First-principles data

| Formula | Space group | Functional | Reuss bulk modulus at 300 K by r2SCAN [GPa] |
|---|---|---|---|
| Sb3 Te2 | R-3m, No. 166 | r2SCAN+rVV10, Reuss's bound at 300 K | 35.9 |